{"compound": "Ba₂InRuO₆", "space_group": "No. 164", "method": "DFT (r2SCAN)", "remark": "has imaginary modes; without LO-TO splitting", "maximum zone-center phonon frequency (no LO-TO splitting) [cm⁻¹]": 796}
{"compound": "MnGe₄Se₅", "space_group": "No. 79", "method": "PET-OMat-S (machine-learned potential)", "remark": "not the ground state; without LO-TO splitting", "maximum zone-center phonon frequency (no LO-TO splitting) [cm⁻¹]": 163}
{"compound": "L10 VPt", "system": "(100) biaxial strain, ε = +1.5%", "method": "DFT (PBEsol)", "remark": "without LO-TO splitting", "maximum zone-center phonon frequency (no LO-TO splitting) [cm⁻¹]": 210}
{"compound": "Pb3SnSTe3", "space_group": "R3m", "method": "PET-OMAD-S (machine-learned potential)", "remark": "without LO-TO splitting", "maximum zone-center phonon frequency (no LO-TO splitting) [cm⁻¹]": 181}